Computed values

We ran SCAN on As3B2GaInSb (space group Cm) and found that its calculated band gap is 0.00 eV.
When Lu2PSe (space group P4/mmm) is calculated with G0W0@r²SCAN, the τe at 2 eV (G₀W₀) is 8.5 fs, the mean free path for inelastic scattering of 2 eV electrons at the G0W0 level is 6.3 nm, the mean free path for inelastic scattering of 5 eV electrons at the G0W0 level is 1.1 nm, the G0W0 hole lifetime at 2 eV is 16.9 fs and the hole λ_inel (2 eV, G₀W₀) is 9.6 nm.
We ran r2SCAN meta-GGA on IrTiZn2 (space group P21/m) and found that its ρλ along the worst axis is 29.1 ×10⁻¹⁶ Ω m².
We ran r²SCAN+U on a neutral O vacancy in CuFeO(PO4) (space group Pnma) (site 4c at 0.42 0.25 0.37, O-rich) and found that its Δμ_tot is 0.0 Bohr magnetons.